Formula; Symmetry; Functional; Result
HfCo2Ag; P4/mmm; BLYP; "cell volume (4 atoms) 60.32 Å³; volume per atom 15.08 Å³"
Zn3BeTe4; P-43m, no. 215; r2SCAN meta-GGA; "cell volume 216.2 Å³; number of formula units Z 1"